CuZr<sub>4</sub>Se<sub>8</sub> (copper zirconium selenide) (space group F-43m, cubic)
functional: r2SCAN
volume per atom: 24.7 Å3/atom

Sc<sub>2</sub>PtAl<sub>3</sub> intermetallic (space group R-3m, rhombohedral)
functional: r2SCAN
imaginary part of the interband dielectric function at 0.5 eV: 77
imaginary part of the interband dielectric function at 0.75 eV: 48
imaginary part of the interband dielectric function at 1 eV: 33
imaginary part of the interband dielectric function at 1.25 eV: 22
imaginary part of the interband dielectric function at 1.5 eV: 24
imaginary part of the interband dielectric function at 2 eV: 17

Tl<sub>3</sub>MoF<sub>6</sub> (thallium molybdenum fluoride) (space group R-3m, rhombohedral)
functional: r²SCAN+U
magnetization: 0.19 T

HfZr5Zn4 (space group P4/mmm)
functional: r2SCAN
density of electronic states at ε<sub>F</sub>: 0.56 per eV per atom

ordered Sn<sub>0.5</sub>Ge<sub>0.5</sub>S (space group P2<sub>1</sub>, monoclinic), (10-2) face
functional: r²SCAN+rVV10
surface energy γ: 0.38 J/m²

AgFeCl<sub>5</sub> (silver iron chloride) (space group C2/c, monoclinic)
functional: r²SCAN+U+rVV10
spacing between the uppermost valence band and the next one of like spin: 0.14 eV

Sn<sub>3</sub>PS<sub>4</sub>F<sub>3</sub> (space group R3, rhombohedral)
functional: r²SCAN shifted to the HSE06 gap
long-wavelength index of refraction: 2.13
clamped-ion dielectric permittivity ε(∞): 4.53
index of refraction at 589 nm: 2.24
long-wavelength birefringence: 0.094
birefringence Δn at 589 nm: 0.122
ν<sub>d</sub>: 13

K<sub>2</sub>BaCd<sub>2</sub>O<sub>4</sub> (potassium barium cadmium oxide) (space group C2/m, monoclinic)
functional: r2SCAN
electron effective mass along a direction 21° from [101]: 0.32 m₀
conduction-band effective mass along the [10−1] axis: 0.68 m₀
effective mass of electrons along the crystallographic b axis: 0.71 m₀

TiNbFe2 (space group P4/mmm)
functional: r2SCAN
imaginary part of the interband dielectric function at 0.5 eV: 40
imaginary part of the interband dielectric function at 0.75 eV: 27
imaginary part of the interband dielectric function at 1 eV: 29
imaginary part of the interband dielectric function at 1.25 eV: 33
imaginary part of the interband dielectric function at 1.5 eV: 29
imaginary part of the interband dielectric function at 2 eV: 21

GeSbS (space group C2/m, monoclinic)
functional: HSE06 with spin-orbit coupling
signed inversion gap at the HSE06 level (positive if normal, negative if inverted): 1.32 eV
energy gap E<sub>g</sub> from HSE06 with spin-orbit interaction: 0.67 eV
HSE06 topological band gap: 0.00 eV

CaSn2S3 (space group I4/mmm)
functional: LDA
theoretical E<sub>g</sub>: 0.00 eV

Li<sub>2</sub>Cu<sub>2</sub>ThSe<sub>4</sub> (lithium copper thorium selenide) (space group C2/m, monoclinic)
functional: r²SCAN shifted to the HSE06 gap
theoretical onset–gap separation (E<sub>onset</sub> − E<sub>gap</sub>): 0.81 eV
lowest photon energy with direct absorption coefficient α<sub>dir</sub> ≥ 10 μm⁻¹: 2.92 eV
coefficient of direct absorption for 589 nm light: 0.61 per μm
maximum theoretical PV efficiency for a 0.5-micrometer-thick absorber (direct absorption only): 13.7 %

Mo(110)/4H-SiC(0001) interface with O on the C site, 1.22×10¹⁴ cm⁻²
functional: HSE06
remark: the cell has a built-in field; an idealized interface; the same calculation in r2SCAN failed its lab check on Si and Ge
n-type Schottky barrier Φ<sub>Bn</sub>: 1.79 eV
SBH for holes: 1.35 eV

Cd<sub>2</sub>TeSe (space group P-4m2, tetragonal)
functional: r²SCAN+rVV10 and r²SCAN
centre of the most intense infrared absorption band: 148 cm⁻¹
integrated intensity of the strongest infrared absorption band: 253 km/mol
total intensity of the IR-active modes: 578 km/mol
ω<sub>LO</sub>,max: 191 cm⁻¹
measured: CdSe0.5Te0.5 (alloy, wurtzite, P63mc): zone-centre LO phonon 194 cm⁻¹ (single crystal, 300 K, CdSe-like mode, average of A1 and E1, far-infrared reflectivity)

CaAuZn2Ge (space group I4mm)
functional: MACE-MPA-0 (machine-learned potential)
G<sub>VRH</sub>: 25.17 GPa
polycrystalline Young's modulus (Hill): 67.10 GPa
elastic stiffness coefficient c<sub>11</sub>: 90.57 GPa
elastic stiffness coefficient c<sub>12</sub>: 41.38 GPa
elastic stiffness coefficient c<sub>13</sub>: 59.28 GPa
elastic stiffness coefficient c<sub>33</sub>: 118.1 GPa

Sr<sub>2</sub>SnO<sub>4</sub> (strontium tin oxide) (space group P4<sub>2</sub>/ncm, tetragonal)
functional: TM
remark: doubtful: it includes the strain energy of another functional's geometry
enthalpy of formation: -2.56 eV/atom

TaNb<sub>6</sub>Sb (tantalum niobium antimonide) (space group Amm2, orthorhombic)
functional: r2SCAN
free-carrier plasma frequency: 3.65 eV
root-mean-square Fermi velocity: 3.50 ×10⁵ m/s
ρλ: 14.4 ×10⁻¹⁶ Ω m²
minimum plasma frequency: 2.90 eV
maximum plasma frequency: 4.49 eV
ρλ along the most favorable axis: 9.58 ×10⁻¹⁶ Ω m²

ScMg<sub>2</sub> intermetallic (space group Cmcm, orthorhombic)
functional: r2SCAN
free-carrier plasma frequency: 4.02 eV
root-mean-square Fermi velocity: 4.27 ×10⁵ m/s
ρλ: 14.5 ×10⁻¹⁶ Ω m²
minimum plasma frequency: 3.88 eV
maximum plasma frequency: 4.15 eV
ρλ along the most favorable axis: 12.6 ×10⁻¹⁶ Ω m²

Ti3B4 (space group Immm), holes
functional: HSE06+SOC
S (300 K, doping 1e+18 cm⁻³): 0 μV/K
S (300 K, doping 1e+19 cm⁻³): 0 μV/K
S (300 K, doping 1e+20 cm⁻³): 0 μV/K
S (300 K, doping 1e+21 cm⁻³): 0 μV/K

CaIrZnGa (space group Cmc21)
functional: r2SCAN
elastic stiffness C44: 31.8 GPa
elastic stiffness C55: 37.9 GPa
elastic stiffness C66: 25.6 GPa

Sr<sub>2</sub>AgHgBi<sub>2</sub> intermetallic (space group P3m1, trigonal), (0001) biaxial strain, ε = -1.5%
functional: MS1
DOS within ~0.4 eV of E<sub>F</sub>: 0.244 states/eV per atom

TiMnGa<sub>5</sub> intermetallic (space group P4/mmm, tetragonal)
functional: r2SCAN
Ti 3d partial density of states at the Fermi level per eV per Ti atom: 0.92
Mn 3d partial density of states at the Fermi level per eV per Mn atom: 0.69
Ga 4s partial density of states at the Fermi level per eV per Ga atom: 0.036
Ga 4p partial density of states at the Fermi level per eV per Ga atom: 0.17

Ba<sub>2</sub>CuBr<sub>6</sub> (barium copper bromide) (space group I4/mmm, tetragonal)
functional: r2SCAN
volume per atom: 30.0 Å3/atom

α-ThSi2-type LaGe<sub>2</sub>, uniaxial strain ε = +0.5% along [001]
functional: r2SCAN
lowest zone-centre optic mode frequency (negative when imaginary): 59.30 cm⁻¹

ordered Mg<sub>0.2</sub>Cd<sub>0.8</sub>Se (space group I-4, tetragonal), Se<sub>i</sub>
functional: r²SCAN+rVV10 with HSE06 band edges
emission linewidth at 300 K for electron capture by the +1 charge state: 0.30 eV

Ca<sub>2</sub>CuIrO<sub>6</sub> (calcium copper iridium oxide) (space group C2/m, monoclinic)
functional: r²SCAN+U
mass density: 6.07 g/cc
spin-orbit-corrected formation energy per atom: -1.892 eV/atom

DySI (space group Pmmn, orthorhombic), T/K = 300
functional: r²SCAN+rVV10
median group velocity of heat-carrying phonons along the direction of lowest thermal conductivity: 0.81 km/s
median phonon lifetime (heat-carrying modes, minimum-κ direction): 13 ps

PtPdNi5 (space group Imm2)
functional: r2SCAN
DOS within ~0.2 eV of E<sub>F</sub>: 1.139 states/eV per atom
spin polarisation in the vicinity of the Fermi level: -74.73 %
largest single-site spin moment (m<sub>max</sub>): 0.843 μB

Pt<sub>2</sub>Sn<sub>3</sub>/6H-SiC(0001) interface
functional: r²SCAN with HSE06 band edges
remark: this method failed its lab check
n-SBH: 1.38 eV
p-SBH: 1.53 eV

KCa<sub>4</sub>B<sub>3</sub>O<sub>9</sub> (space group Ama2, orthorhombic), Ca<sub>K</sub>
functional: r²SCAN with HSE06 band edges
unpaired electron number in the q = +1 state: 0.00
unpaired electron number in the q = 0 state: 1

Ag3BS4 (space group Pmn21)
functional: r2SCAN
imaginary part of the interband dielectric function at 3 eV: 1.0
imaginary part of the interband dielectric function at 5 eV: 5.9

Ti<sub>3</sub>O<sub>3</sub>N<sub>2</sub> (space group Cmcm, orthorhombic)
functional: r2SCAN
ratio of bulk to shear moduli (K/G): 2.16
speed of sound (longitudinal): 8.96 km/s
S-wave velocity V<sub>S</sub>: 4.80 km/s
average acoustic velocity: 5.36 km/s
Debye temperature (Θ<sub>D</sub>): 708 K
minimal lattice thermal conductivity (k<sub>min</sub>): 2.0 W/mK